Calculated properties

crystal  space group  functional  density of states within about 0.4 eV of the Fermi level [states/eV per atom]
tetragonal Ni3Si  #139  DFT-HSE06  0.549